Calculated properties

the copper aluminum diselenide (110)/aluminum phosphide (110) heterointerface was studied in HSE06 hybrid DFT (remark: this method missed its lab check), where its electron barrier from AlP into CuAlSe2 equals 0.37 eV.

kotulskite (PdTe) (P63/mmc) (-2.4% biaxial strain in the (10-10) plane) was studied in DFT (PBEsol), where its density of states within about 0.2 eV of the Fermi energy equals 0.502 states/eV per atom, its mean magnitude of the group velocity on the Fermi surface equals 5.846 10⁵ m/s, its directionally averaged bare plasma frequency equals 5.904 eV, its orientation-averaged ρλ product equals 11.00 10⁻¹⁶ Ω m², its strain energy equals 9.722 meV atom⁻¹ and its average in-plane stress (tensile positive) equals -3.181 GPa.